DFT results

| formula | space group | method | current weighted mean free path at 300 K [nm] | currents spin polarisation towards the majority [%] |
|---|---|---|---|---|
| tetragonal AlFeCo$_2$ | P4/mmm, No. 123 | PBEsol | 30 | 51 |